Simulation summary

[DFT (r2SCAN)] Al4Y3Si6 (P-3m1, no. 164): lightness (L*) = 74, CIELAB red-green coordinate a* = 0.00, b* (CIELAB color) = -1, C* value in CIELAB color space = 1
[DFT (r2SCAN)] Sr3Ni4Zn4 (I-43m): bulk modulus B = 68 GPa
[hybrid DFT (HSE06)] 4H-SiC, scandium incorporated on the silicon sublattice adjacent to scandium incorporated on the silicon sublattice (ScSi–ScSi): M_tot (q = -1) = 1 Bohr magnetons, M_tot (q = -2) = 0 Bohr magnetons
[DFT (r2SCAN)] Hf12N13(21-31) (R-3, no. 148): specific surface energy = 1.74 J m-2
[r2SCAN+rVV10 shifted to the HSE06 gap] BeNaRbCl4 (P21/m, no. 11): n(0) = 1.63, clamped-ion dielectric permittivity ε(∞) = 2.65, n at 589 nm = 1.65, zero-frequency electronic birefringence Δn(0) = 0.009, refractive-index anisotropy at 589 nm = 0.009, Abbe's number = 54
[DFT (r2SCAN)] ordered PtSe0.5S0.5 (P-4m2, no. 115): highest lattice vibrational frequency = 428 cm^-1, maximum ω_LO(Γ) = 428 cm^-1, average phonon frequency ⟨ω⟩ = 207 cm^-1, first-moment Debye temperature = 396 K, width of the widest forbidden frequency range between phonon bands = 50 cm^-1, vibrational energy at 0 K = 38.4 meV per atom
[r2SCAN+rVV10] Cd(0001)/ML α-In2Se3 (tetrahedral In down) junction: ideal work of separation (unrelaxed) = 0.360 J m-2, interlayer distance = 3.33 Å, contact work function = 3.90 eV, vacuum-level shift ΔE_vac upon sheet adsorption = 1.52 eV
[r2SCAN+rVV10 with HSE06 band edges] AlInN2(010) [wurtzite (10-10)]/Sr2Si(100) heterostructure: valence band offset ΔE_v (positive if lower in the substrate) = -1.25 eV, conduction band offset ΔE_c (positive if lower in the substrate) = 0.47 eV